DFT results

r²SCAN+rVV10 gives amorphous silicon lanthanum niobium bismuth oxide (La/(Si+La+Nb+Bi) = 0.24, Nb/(Si+La+Nb+Bi) = 0.19, Bi/(Si+La+Nb+Bi) = 0.14) (remark: a learned potential made the glass) a harmonic heat capacity (500 K) of 0.502 J/(g K) and a harmonic heat capacity (600 K) of 0.524 J/(g K).
r2SCAN meta-GGA predicts that amorphous Co-P-Fe (13 at.% P and 12 at.% Fe, balance Co) (remark: a learned potential made the glass; some cells are partly ordered) has a harmonic heat capacity (500 K) of 0.439 J/(g K) and a harmonic heat capacity (600 K) of 0.443 J/(g K).
r²SCAN+rVV10 predicts that amorphous aluminum magnesium oxide (Al$_{0.87}$Mg$_{0.13}$O$_{1.435}$) (remark: a learned potential made the glass) has a harmonic heat capacity (500 K) of 1.02 J/(g K) and a harmonic heat capacity (600 K) of 1.08 J/(g K).
r²SCAN+rVV10 predicts that amorphous Si:H (12.5 at.% H, 2.4 g/cc) (remark: a learned potential made the glass) has a harmonic heat capacity (100 K) of 0.299 J/(g K), a harmonic heat capacity (150 K) of 0.463 J/(g K), a harmonic heat capacity (200 K) of 0.592 J/(g K), a harmonic heat capacity (250 K) of 0.686 J/(g K), a harmonic heat capacity (300 K) of 0.752 J/(g K) and a harmonic heat capacity (400 K) of 0.834 J/(g K).
r²SCAN+rVV10 gives amorphous silicon aluminum oxide (Si$_{0.85}$Al$_{0.15}$O$_{1.925}$) (remark: a learned potential made the glass) a harmonic heat capacity (500 K) of 0.975 J/(g K) and a harmonic heat capacity (600 K) of 1.04 J/(g K).
r²SCAN+rVV10 gives amorphous Se-Te-Ge-As (28 at.% Te, 22 at.% Ge and 19 at.% As, balance Se) (remark: a learned potential made the glass) a harmonic heat capacity (500 K) of 0.271 J/(g K) and a harmonic heat capacity (600 K) of 0.273 J/(g K).
r²SCAN+rVV10 predicts that amorphous As28Ge21Te29Se22 (remark: a learned potential made the glass) has a harmonic heat capacity (100 K) of 0.198 J/(g K), a harmonic heat capacity (150 K) of 0.233 J/(g K), a harmonic heat capacity (200 K) of 0.249 J/(g K), a harmonic heat capacity (250 K) of 0.258 J/(g K), a harmonic heat capacity (300 K) of 0.263 J/(g K) and a harmonic heat capacity (400 K) of 0.268 J/(g K).
r²SCAN+rVV10 gives amorphous Ti79Pb21 oxide (remark: a learned potential made the glass) a harmonic heat capacity (500 K) of 0.562 J/(g K) and a harmonic heat capacity (600 K) of 0.581 J/(g K).